Conduction electrons in Ba3In2O5Te (space group No. 123) was studied in HSE06 + SOC, where its thermoelectric power at 300 K and a carrier density of 1e+18 cm⁻³ equals -300 μV/K, its thermoelectric power at 300 K and a carrier density of 1e+19 cm⁻³ equals -126 μV/K and its thermoelectric power at 300 K and a carrier density of 1e+20 cm⁻³ equals -34 μV/K.